At the r²SCAN level, TmMoO$_{4}$Cl (space group C2/m, #12) shows a phonon entropy S$_{ph}$(50 K) of 17.5 J/(mol K), a phonon entropy S$_{ph}$(100 K) of 54.6 J/(mol K), a phonon entropy S$_{ph}$(200 K) of 122.5 J/(mol K), a phonon entropy S$_{ph}$(298 K) of 173.6 J/(mol K), a phonon entropy S$_{ph}$(600 K) of 278.6 J/(mol K) and a phonon entropy S$_{ph}$(1000 K) of 363.3 J/(mol K). At the r²SCAN level, Hf$_{3}$TiN$_{4}$ (space group R$\bar{3}$m, #166) shows a phonon entropy S$_{ph}$(50 K) of 10.4 J/(mol K), a phonon entropy S$_{ph}$(100 K) of 44.8 J/(mol K), a phonon entropy S$_{ph}$(200 K) of 112.8 J/(mol K), a phonon entropy S$_{ph}$(298 K) of 169.6 J/(mol K), a phonon entropy S$_{ph}$(600 K) of 291.2 J/(mol K) and a phonon entropy S$_{ph}$(1000 K) of 388.8 J/(mol K). At the r²SCAN level, perovskite-type CuTa$_{2}$O$_{6}$ (space group Pmmm, #47) shows a phonon entropy S$_{ph}$(50 K) of 12.6 J/(mol K), a phonon entropy S$_{ph}$(100 K) of 44.1 J/(mol K), a phonon entropy S$_{ph}$(200 K) of 115.2 J/(mol K), a phonon entropy S$_{ph}$(298 K) of 177.3 J/(mol K), a phonon entropy S$_{ph}$(600 K) of 311.4 J/(mol K) and a phonon entropy S$_{ph}$(1000 K) of 420.3 J/(mol K). According to r²SCAN, Zr$_{4}$CuP (space group P4/mcc, #124) has a phonon entropy S$_{ph}$(50 K) of 14.4 J/(mol K), a phonon entropy S$_{ph}$(100 K) of 60.0 J/(mol K), a phonon entropy S$_{ph}$(200 K) of 139.8 J/(mol K), a phonon entropy S$_{ph}$(298 K) of 194.4 J/(mol K), a phonon entropy S$_{ph}$(600 K) of 295.8 J/(mol K) and a phonon entropy S$_{ph}$(1000 K) of 371.4 J/(mol K). At the r²SCAN level, SrMg2WN4 (space group Pmn21) shows a phonon entropy S$_{ph}$(50 K) of 11.2 J/(mol K), a phonon entropy S$_{ph}$(100 K) of 38.4 J/(mol K), a phonon entropy S$_{ph}$(200 K) of 99.2 J/(mol K), a phonon entropy S$_{ph}$(298 K) of 152.8 J/(mol K), a phonon entropy S$_{ph}$(600 K) of 269.6 J/(mol K) and a phonon entropy S$_{ph}$(1000 K) of 366.4 J/(mol K). At the r²SCAN level, K$_{2}$FeC$_{4}$O$_{4}$ (space group Fddd, #70) shows a phonon entropy S$_{ph}$(50 K) of 45 J/(mol K), a phonon entropy S$_{ph}$(100 K) of 112 J/(mol K), a phonon entropy S$_{ph}$(200 K) of 210 J/(mol K), a phonon entropy S$_{ph}$(298 K) of 283 J/(mol K), a phonon entropy S$_{ph}$(600 K) of 433 J/(mol K) and a phonon entropy S$_{ph}$(1000 K) of 559 J/(mol K). According to r²SCAN, KSbO$_{3}$ (space group Fd$\bar{3}$m, #227) has a phonon entropy S$_{ph}$(50 K) of 8.5 J/(mol K), a phonon entropy S$_{ph}$(100 K) of 27.0 J/(mol K), a phonon entropy S$_{ph}$(200 K) of 68.5 J/(mol K), a phonon entropy S$_{ph}$(298 K) of 103.0 J/(mol K), a phonon entropy S$_{ph}$(600 K) of 178.5 J/(mol K) and a phonon entropy S$_{ph}$(1000 K) of 239.5 J/(mol K). At the r2SCAN+rVV10 level, Na2MnGe2Se6 (space group I4/mcm) shows a phonon entropy S$_{ph}$(50 K) of 74 J/(mol K), a phonon entropy S$_{ph}$(100 K) of 178 J/(mol K), a phonon entropy S$_{ph}$(200 K) of 331 J/(mol K), a phonon entropy S$_{ph}$(298 K) of 432 J/(mol K), a phonon entropy S$_{ph}$(600 K) of 619 J/(mol K) and a phonon entropy S$_{ph}$(1000 K) of 758 J/(mol K). According to r2SCAN+U, Mg3MnO4 (space group Pmmm) has a phonon entropy S$_{ph}$(50 K) of 2.4 J/(mol K), a phonon entropy S$_{ph}$(100 K) of 16.8 J/(mol K), a phonon entropy S$_{ph}$(200 K) of 72.8 J/(mol K), a phonon entropy S$_{ph}$(298 K) of 127.2 J/(mol K), a phonon entropy S$_{ph}$(600 K) of 248.0 J/(mol K) and a phonon entropy S$_{ph}$(1000 K) of 345.6 J/(mol K). At the r²SCAN level, Ba$_{2}$Mg(BO$_{3}$)$_{2}$ (space group R$\bar{3}$m, #166) shows a phonon entropy S$_{ph}$(50 K) of 19 J/(mol K), a phonon entropy S$_{ph}$(100 K) of 60 J/(mol K), a phonon entropy S$_{ph}$(200 K) of 145 J/(mol K), a phonon entropy S$_{ph}$(298 K) of 213 J/(mol K), a phonon entropy S$_{ph}$(600 K) of 364 J/(mol K) and a phonon entropy S$_{ph}$(1000 K) of 493 J/(mol K). At the r²SCAN level, Ca3BN3 (space group P4/mmm) shows a phonon entropy S$_{ph}$(50 K) of 4.9 J/(mol K), a phonon entropy S$_{ph}$(100 K) of 28.0 J/(mol K), a phonon entropy S$_{ph}$(200 K) of 86.1 J/(mol K), a phonon entropy S$_{ph}$(298 K) of 135.1 J/(mol K), a phonon entropy S$_{ph}$(600 K) of 237.3 J/(mol K) and a phonon entropy S$_{ph}$(1000 K) of 320.6 J/(mol K). According to r2SCAN+rVV10, CrZr3S8 (space group R-3m) has a phonon entropy S$_{ph}$(50 K) of 36 J/(mol K), a phonon entropy S$_{ph}$(100 K) of 106 J/(mol K), a phonon entropy S$_{ph}$(200 K) of 244 J/(mol K), a phonon entropy S$_{ph}$(298 K) of 347 J/(mol K), a phonon entropy S$_{ph}$(600 K) of 545 J/(mol K) and a phonon entropy S$_{ph}$(1000 K) of 695 J/(mol K). At the r2SCAN+U level, Co$_{5}$RhO$_{8}$ (space group R$\bar{3}$m, #166) shows a phonon entropy S$_{ph}$(50 K) of 6 J/(mol K), a phonon entropy S$_{ph}$(100 K) of 34 J/(mol K), a phonon entropy S$_{ph}$(200 K) of 116 J/(mol K), a phonon entropy S$_{ph}$(298 K) of 202 J/(mol K), a phonon entropy S$_{ph}$(600 K) of 402 J/(mol K) and a phonon entropy S$_{ph}$(1000 K) of 570 J/(mol K). According to r²SCAN, BiAlCrO6 (space group P42nm) has a phonon entropy S$_{ph}$(50 K) of 6.3 J/(mol K), a phonon entropy S$_{ph}$(100 K) of 27.9 J/(mol K), a phonon entropy S$_{ph}$(200 K) of 87.3 J/(mol K), a phonon entropy S$_{ph}$(298 K) of 144.9 J/(mol K), a phonon entropy S$_{ph}$(600 K) of 276.3 J/(mol K) and a phonon entropy S$_{ph}$(1000 K) of 384.3 J/(mol K). According to r²SCAN, RhAsS (space group P2$_{1}$3, #198) has a phonon entropy S$_{ph}$(50 K) of 2.7 J/(mol K), a phonon entropy S$_{ph}$(100 K) of 15.3 J/(mol K), a phonon entropy S$_{ph}$(200 K) of 46.2 J/(mol K), a phonon entropy S$_{ph}$(298 K) of 70.8 J/(mol K), a phonon entropy S$_{ph}$(600 K) of 119.7 J/(mol K) and a phonon entropy S$_{ph}$(1000 K) of 157.2 J/(mol K). According to r²SCAN, Cu2CoSnSe4 (space group I-42m) has a phonon entropy S$_{ph}$(50 K) of 41.6 J/(mol K), a phonon entropy S$_{ph}$(100 K) of 113.6 J/(mol K), a phonon entropy S$_{ph}$(200 K) of 225.6 J/(mol K), a phonon entropy S$_{ph}$(298 K) of 299.2 J/(mol K), a phonon entropy S$_{ph}$(600 K) of 435.2 J/(mol K) and a phonon entropy S$_{ph}$(1000 K) of 536.0 J/(mol K).